Computed values

ZnAlGaSe4 (I-4, No. 82) / PET-OMAD-S (machine-learned potential) / unit cell volume 329.5 Å³ / number of formula units Z 2 / volume per atom 23.54 Å³
Sc3SeP2 (Immm) / GGA-PBEsol / unit cell volume 223.0 Å³ / number of atoms in the cell 12
AgCu8 (I4/mmm, No. 139) / GFN1-xTB (tight binding) / unit cell volume 262.4 Å³ / number of atoms in the cell 18
B20 CoSi (P213) / PET-MAD-S 1.6 (machine-learned potential) / unit cell volume 83.94 Å³ / number of formula units Z 4
WSeS (C2/m, No. 12) / HSE06+D3 / unit cell volume (Z = 4) 229.0 Å³
Al2TeSe (P-3m1) / PET-OMAD-S+D3(BJ) (machine-learned potential) / unit cell volume 208.4 Å³ / number of atoms in the cell 8
Ba2LaSbO6 (R-3, No. 148) / SevenNet-l3i5+D3(BJ) (machine-learned potential) / unit cell volume (hexagonal axes, 30 atoms) 488.5 Å³
Sc5Ge3 (P63/mcm) / r2SCAN+D4 / unit cell volume 318.9 Å³ / number of formula units Z 2
Al8AsP3Sb4 (C2) / r²SCAN / unit cell volume 797.1 Å³ / number of atoms in the cell 32
Na2Ga2GeS6 (Fdd2, No. 43) / r²SCAN / unit cell volume 2089 Å³ / number of formula units Z 8
stannite Cu2ZnGeTe4 / PET-OMAD-S (machine-learned potential) / unit cell volume (Z = 2) 428.6 Å³
TaWN2 (P3m1, No. 156) / GGA-PBE / unit cell volume 50.41 Å³ / number of atoms in the cell 4